Ge₀.₅Ta₀.₅Ox glass | r2SCAN+rVV10 (remark: a learned potential made the glass) | vibrational entropy at 300 K: 2.37 k_B per atom | zero-point energy: 75.6 meV atom⁻¹
antimony-tellurium glass (30 at.% Sb and 70 at.% Te) | r2SCAN+rVV10 (remark: a learned potential made the glass) | vibrational entropy at 300 K: 6.16 k_B per atom | zero-point energy: 16.4 meV atom⁻¹
amorphous Ge35Ga7Se58 | r2SCAN+rVV10 (remark: a learned potential made the glass) | vibrational entropy at 300 K: 4.75 k_B per atom | zero-point energy: 27.4 meV atom⁻¹
amorphous Zn54Sn46 oxide | r2SCAN+rVV10 (remark: a learned potential made the glass) | vibrational entropy at 300 K: 2.57 k_B per atom | zero-point energy: 63.5 meV atom⁻¹
Si–As–Se glass (45 at.% Si, 6 at.% As and 49 at.% Se) | r2SCAN+rVV10 (remark: a learned potential made the glass) | vibrational entropy at 300 K: 3.75 k_B per atom | zero-point energy: 43.0 meV atom⁻¹
Ta₀.₅Bi₀.₃Ti₀.₂Ox glass | r2SCAN+rVV10 (remark: a learned potential made the glass) | vibrational entropy at 300 K: 2.65 k_B per atom | zero-point energy: 66.6 meV atom⁻¹
Sb–S glass (22 at.% Sb and 78 at.% S) | r2SCAN+rVV10 (remark: a learned potential made the glass) | vibrational entropy at 300 K: 4.20 k_B per atom | zero-point energy: 37.2 meV atom⁻¹
Si-Y-Al-O-N glass (cation ratio Si:Y:Al = 58:37:5, N/(N+O) = 0.15) | r2SCAN+rVV10 (remark: a learned potential made the glass) | vibrational entropy at 300 K: 1.92 k_B per atom | zero-point energy: 89.7 meV atom⁻¹
Hf₀.₆₇Lu₀.₁₈Ta₀.₀₉La₀.₀₆Ox glass | r2SCAN+rVV10 (remark: a learned potential made the glass) | vibrational entropy at 300 K: 2.55 k_B per atom | zero-point energy: 65.4 meV atom⁻¹
aluminum boron oxide glass (B/(Al+B) = 0.39) | r2SCAN+rVV10 (remark: a learned potential made the glass) | vibrational entropy at 300 K: 1.53 k_B per atom | zero-point energy: 107 meV atom⁻¹
silicon-nitrogen glass (54 at.% Si and 46 at.% N, 2.725 g/cc) | r2SCAN+rVV10 (remark: a learned potential made the glass) | vibrational entropy at 300 K: 1.47 k_B per atom | zero-point energy: 97.8 meV atom⁻¹
Al-La-O-N glass (cation ratio Al:La = 89:11, N/(N+O) = 0.43) | r2SCAN+rVV10 (remark: a learned potential made the glass) | vibrational entropy at 300 K: 1.70 k_B per atom | zero-point energy: 88.1 meV atom⁻¹
Co–Fe–B glass (59 at.% Co, 15 at.% Fe and 26 at.% B) | DFT (r2SCAN) (remark: a learned potential made the glass) | vibrational entropy at 300 K: 2.84 k_B per atom | zero-point energy: 53.1 meV atom⁻¹
indium aluminum oxide glass (Al/(In+Al) = 0.34) | r2SCAN+rVV10 (remark: a learned potential made the glass) | vibrational entropy at 300 K: 2.35 k_B per atom | zero-point energy: 70.4 meV atom⁻¹
Fe–Co–B glass (75 at.% Fe, 7 at.% Co and 18 at.% B) | DFT (r2SCAN) (remark: a learned potential made the glass) | vibrational entropy at 300 K: 3.05 k_B per atom | zero-point energy: 47.1 meV atom⁻¹
amorphous Co70Hf15Si15 | DFT (r2SCAN) (remark: a learned potential made the glass) | vibrational entropy at 300 K: 3.62 k_B per atom | zero-point energy: 37.4 meV atom⁻¹
Al–Y–O glass (25 at.% Al, 15 at.% Y and 60 at.% O) | r2SCAN+rVV10 (remark: a learned potential made the glass) | vibrational entropy at 300 K: 1.98 k_B per atom | zero-point energy: 79.3 meV atom⁻¹
In–Ge–Te glass (11 at.% In, 33 at.% Ge and 56 at.% Te) | r2SCAN+rVV10 (remark: a learned potential made the glass) | vibrational entropy at 300 K: 5.62 k_B per atom | zero-point energy: 20.0 meV atom⁻¹
Co–Fe–Nb–Si–B glass (36 at.% Co, 36 at.% Fe, 4 at.% Nb, 4.8 at.% Si and 19.2 at.% B) | DFT (r2SCAN) (remark: a learned potential made the glass) | vibrational entropy at 300 K: 3.02 k_B per atom | zero-point energy: 48.7 meV atom⁻¹
Hf₀.₃₆Al₀.₃₃Si₀.₃₁Ox glass | r2SCAN+rVV10 (remark: a learned potential made the glass) | vibrational entropy at 300 K: 1.97 k_B per atom | zero-point energy: 86.2 meV atom⁻¹
Hf₀.₃₇La₀.₃₁Al₀.₂₅Zr₀.₀₇Ox glass | r2SCAN+rVV10 (remark: a learned potential made the glass) | vibrational entropy at 300 K: 2.47 k_B per atom | zero-point energy: 67.5 meV atom⁻¹
In₀.₆₆Sn₀.₂₃Zr₀.₁₁Ox glass | r2SCAN+rVV10 (remark: a learned potential made the glass) | vibrational entropy at 300 K: 2.59 k_B per atom | zero-point energy: 62.9 meV atom⁻¹
As–Se–S glass (13 at.% As, 56 at.% Se and 31 at.% S) | r2SCAN+rVV10 (remark: a learned potential made the glass) | vibrational entropy at 300 K: 4.85 k_B per atom | zero-point energy: 30.4 meV atom⁻¹
Mo–W–B glass (52 at.% Mo, 33 at.% W and 15 at.% B) | DFT (r2SCAN) (remark: a learned potential made the glass) | vibrational entropy at 300 K: 3.75 k_B per atom | zero-point energy: 39.1 meV atom⁻¹
As–Sb–Se glass (17 at.% As, 33 at.% Sb and 50 at.% Se) | r2SCAN+rVV10 (remark: a learned potential made the glass) | vibrational entropy at 300 K: 5.32 k_B per atom | zero-point energy: 22.8 meV atom⁻¹
amorphous Hf62Si38 oxide | r2SCAN+rVV10 (remark: a learned potential made the glass) | vibrational entropy at 300 K: 2.16 k_B per atom | zero-point energy: 81.5 meV atom⁻¹
Zr–La–B glass (67 at.% Zr, 14 at.% La and 19 at.% B) | DFT (r2SCAN) (remark: a learned potential made the glass) | vibrational entropy at 300 K: 4.31 k_B per atom | zero-point energy: 34.1 meV atom⁻¹
silicon-nitrogen glass (62 at.% Si and 38 at.% N, 2.821 g/cc) | r2SCAN+rVV10 (remark: a learned potential made the glass) | vibrational entropy at 300 K: 1.60 k_B per atom | zero-point energy: 92.1 meV atom⁻¹
amorphous As49Ge19S32 | r2SCAN+rVV10 (remark: a learned potential made the glass) | vibrational entropy at 300 K: 4.14 k_B per atom | zero-point energy: 34.7 meV atom⁻¹
Si₀.₅₉₇N₀.₄₀₃:H glass (28 at.% H, 2.331 g/cc) | r2SCAN+rVV10 (remark: a learned potential made the glass) | vibrational entropy at 300 K: 1.34 k_B per atom | zero-point energy: 135 meV atom⁻¹
Ge–Te–S glass (48 at.% Ge, 37 at.% Te and 15 at.% S) | r2SCAN+rVV10 (remark: a learned potential made the glass) | vibrational entropy at 300 K: 5.06 k_B per atom | zero-point energy: 24.9 meV atom⁻¹
Al₀.₆₆Zr₀.₃₄Ox glass | r2SCAN+rVV10 (remark: a learned potential made the glass) | vibrational entropy at 300 K: 1.80 k_B per atom | zero-point energy: 82.8 meV atom⁻¹